Calculated properties

compound & theory & remark & result \\
\hline
cubic HfN(100) on orthorhombic InGaN2(010) [wurtzite (10-10)] & r2SCAN+rVV10 with HSE06 band edges & this method failed a lab check: a barrier's change between two metals on one substrate & ΦBn -0.11 eV; ΦBp 1.70 eV \\
KBr(001) (rock salt type)/Zn(0001) interface & r2SCAN+rVV10 with HSE06 band edges & - & ΦBn 2.76 eV \\
GaPO4(01−12) (berlinite type)/Os(0001) interface & r2SCAN+rVV10 with HSE06 band edges & - & ΦBn 2.95 eV \\
hexagonal NbAu2(11-20) on trigonal SrMg2As2(10-11) & r2SCAN+rVV10 with HSE06 band edges & this method failed a lab check: a barrier's change between two metals on one substrate & ΦBn 0.688 eV; ΦBp 1.17 eV \\
cubic TmAu(110) on orthorhombic CaB2O4(001) & r2SCAN+rVV10 with HSE06 band edges & this method failed a lab check: a barrier's change between two metals on one substrate; 4f levels left out & ΦBn 1.81 eV; ΦBp 5.41 eV \\
interface between NbSi2 and InAs(110) & r2SCAN with HSE06 band edges & this method failed a lab check: a barrier's change between two contacts on one III–V crystal; this method failed a lab check: a barrier's change between two nitrides or other such compounds on Si or Ge & ΦBn -0.425 eV; ΦBp 0.674 eV \\
bcc Nb(110) on SiO2(100) [I-42d] & r2SCAN+rVV10 with HSE06 band edges & this method failed a lab check: a barrier's change between two metals on one substrate & ΦBn 2.70 eV; ΦBp 5.13 eV \\
Pm-3m NbO(110) on I4/mmm Bi2O2Se(103) & r2SCAN+rVV10 with HSE06 band edges & this method failed a lab check: a barrier's change between two metals on one substrate & ΦBn -0.962 eV; ΦBp 1.91 eV \\
interface between HfSi and ZnTe(110) & r2SCAN with HSE06 band edges & this method failed a lab check: a barrier's change between two contacts on one III–V crystal; this method failed a lab check: a barrier's change between two nitrides or other such compounds on Si or Ge & ΦBn 0.885 eV; ΦBp 1.07 eV \\
rutile IrO2(110) on tetragonal HgCdTe2(001) [zincblende (100)] & r2SCAN+rVV10 with HSE06 band edges & this method failed a lab check: a barrier's change between two metals on one substrate & ΦBn -0.03 eV; ΦBp 0.46 eV \\
CsCl-type LiTl(110) on orthorhombic Ba2ZnBi2(010) & r2SCAN+rVV10 with HSE06 band edges & this method failed a lab check: a barrier's change between two metals on one substrate & ΦBn 0.15 eV; ΦBp -0.12 eV \\
interface between LuB2 and H-terminated diamond(110) & r2SCAN with HSE06 band edges & this method failed its lab check & ΦBn 4.47 eV; ΦBp 0.82 eV \\
interface between ScAl3 and ZnO(000-1) & r2SCAN with HSE06 band edges & this method failed its lab check & ΦBn -0.40 eV; ΦBp 2.89 eV \\
hexagonal MoC(10-10) on tetragonal SnO2(110) & r2SCAN+rVV10 with HSE06 band edges & this method failed a lab check: a barrier's change between two metals on one substrate & ΦBn -0.0974 eV; ΦBp 2.95 eV \\
Si0.9Al0.1O1.95/InAs interface & r2SCAN with hybrid band edges & a learned potential made the glass; this method failed its lab check & conduction-band edge of Si0.9Al0.1O1.95 above that of InAs 5.261 eV; valence-band edge of InAs above that of Si0.9Al0.1O1.95 3.821 eV \\
P4/mmm FePt(101) on R-3c LaAlO3(0001), fit 2 & r2SCAN+rVV10 with HSE06 band edges & this method failed a lab check: a barrier's change between two metals on one substrate & ΦBn 1.18 eV; ΦBp 4.06 eV \\